Computed values

| crystal | symmetry | system | method | Sommerfeld parameter γ [mJ/(mol K²)] |
|---|---|---|---|---|
| tetragonal GaIr2Ti | I4/mmm | under uniaxial strain of -2% in the [001] direction | PBEsol+DMFT | 2.424 |
| orthorhombic Ni2IrLa2 | Immm | - | PBEsol+DMFT | 15.135 |